DFT results

TlF3 (space group I4/mcm) by r2SCAN -> net magnetic moment 0.00 μB per atom